Calculated properties

| Crystal | Method | Result |
|---|---|---|
| interface of In₀.₁₈₇₅Al₀.₀₆₂₅Ga₀.₇₅As with GaAs, coherently strained to (001)-oriented GaAs | HSE06 + spin-orbit coupling | CBO (GaAs − In₀.₁₈₇₅Al₀.₀₆₂₅Ga₀.₇₅As) 0.137 eV; VBO (In₀.₁₈₇₅Al₀.₀₆₂₅Ga₀.₇₅As − GaAs) 0.046 eV; calculated bandgap of In₀.₁₈₇₅Al₀.₀₆₂₅Ga₀.₇₅As 1.122 eV; calculated bandgap of GaAs 1.304 eV |
| interface of GaSb₀.₀₆₂₅As₀.₉₃₇₅ with Ga₀.₆₈₇₅In₀.₃₁₂₅P, coherently strained to (001)-oriented GaAs | HSE06 + spin-orbit coupling | CBO (Ga0.6875In0.3125P − GaSb0.0625As0.9375) 0.319 eV; VBO (GaSb0.0625As0.9375 − Ga0.6875In0.3125P) 0.508 eV; calculated bandgap of GaSb0.0625As0.9375 1.133 eV; calculated bandgap of Ga0.6875In0.3125P 1.960 eV |
| interface of In₀.₆₈₇₅Al₀.₂₅Ga₀.₀₆₂₅As₀.₅₆₂₅P₀.₄₃₇₅ with In₀.₅Ga₀.₅As₀.₈₁₂₅P₀.₁₈₇₅, coherently strained to (001)-oriented InP | HSE06 + spin-orbit coupling | CBO (In₀.₅Ga₀.₅As₀.₈₁₂₅P₀.₁₈₇₅ − In₀.₆₈₇₅Al₀.₂₅Ga₀.₀₆₂₅As₀.₅₆₂₅P₀.₄₃₇₅) -0.251 eV; VBO (In₀.₆₈₇₅Al₀.₂₅Ga₀.₀₆₂₅As₀.₅₆₂₅P₀.₄₃₇₅ − In₀.₅Ga₀.₅As₀.₈₁₂₅P₀.₁₈₇₅) -0.261 eV; calculated bandgap of In₀.₆₈₇₅Al₀.₂₅Ga₀.₀₆₂₅As₀.₅₆₂₅P₀.₄₃₇₅ 1.301 eV; calculated bandgap of In₀.₅Ga₀.₅As₀.₈₁₂₅P₀.₁₈₇₅ 0.789 eV |
| CdS0.9375Te0.0625/MgSe on InP(001) | HSE06 + spin-orbit coupling | CBO (MgSe − CdS₀.₉₃₇₅Te₀.₀₆₂₅) 1.23 eV; VBO (CdS₀.₉₃₇₅Te₀.₀₆₂₅ − MgSe) 0.505 eV; calculated bandgap of CdS₀.₉₃₇₅Te₀.₀₆₂₅ 1.79 eV; calculated bandgap of MgSe 3.52 eV |
| interface of In₀.₈₇₅Ga₀.₁₂₅As₀.₈₇₅Sb₀.₁₂₅ with In₀.₁₂₅Al₀.₈₇₅As₀.₁₂₅Sb₀.₈₇₅, coherently strained to (110)-oriented AlP₀.₁₂₅Sb₀.₈₇₅ | HSE06 + spin-orbit coupling | CBO (In₀.₁₂₅Al₀.₈₇₅As₀.₁₂₅Sb₀.₈₇₅ − In₀.₈₇₅Ga₀.₁₂₅As₀.₈₇₅Sb₀.₁₂₅) 1.276 eV; VBO (In₀.₈₇₅Ga₀.₁₂₅As₀.₈₇₅Sb₀.₁₂₅ − In₀.₁₂₅Al₀.₈₇₅As₀.₁₂₅Sb₀.₈₇₅) -0.136 eV; calculated bandgap of In₀.₈₇₅Ga₀.₁₂₅As₀.₈₇₅Sb₀.₁₂₅ 0.180 eV; calculated bandgap of In₀.₁₂₅Al₀.₈₇₅As₀.₁₂₅Sb₀.₈₇₅ 1.320 eV |
| interface of Ga₀.₂₅In₀.₇₅As with In₀.₅Al₀.₁₈₇₅Ga₀.₃₁₂₅As, coherently strained to (110)-oriented In₀.₅Al₀.₅As | HSE06 + spin-orbit coupling | CBO (In0.5Al0.1875Ga0.3125As − Ga0.25In0.75As) 0.259 eV; VBO (Ga0.25In0.75As − In0.5Al0.1875Ga0.3125As) 0.206 eV; calculated bandgap of Ga0.25In0.75As 0.477 eV; calculated bandgap of In₀.₅Al₀.₁₈₇₅Ga₀.₃₁₂₅As 0.942 eV |
| interface of Ga₀.₂₅In₀.₇₅As with GaSb, coherently strained to (001)-oriented GaSb | HSE06 + spin-orbit coupling | CBO (GaSb − Ga0.25In0.75As) 0.875 eV; VBO (Ga0.25In0.75As − GaSb) -0.479 eV; calculated bandgap of Ga0.25In0.75As 0.194 eV; calculated bandgap of GaSb 0.589 eV |
| interface of Sn₀.₀₆₂₅Ge₀.₉₃₇₅ with Si₀.₅Ge₀.₄₃₇₅Sn₀.₀₆₂₅, coherently strained to (001)-oriented Si₀.₂₅Ge₀.₇₅ | HSE06 + spin-orbit coupling | CBO (Si0.5Ge0.4375Sn0.0625 − Sn0.0625Ge0.9375) -0.140 eV; VBO (Sn0.0625Ge0.9375 − Si0.5Ge0.4375Sn0.0625) 0.515 eV; calculated bandgap of Sn0.0625Ge0.9375 0.521 eV; calculated bandgap of Si₀.₅Ge₀.₄₃₇₅Sn₀.₀₆₂₅ 0.896 eV |